Computed values

We ran PBEsol on MnP-type WP and found that its volume of the unit cell (Z = 4) is 114.4 Å³.
When Sr2Si3O8 [P2_1] is calculated with HSE06, the volume of the unit cell (26 atoms) is 377.3 Å³.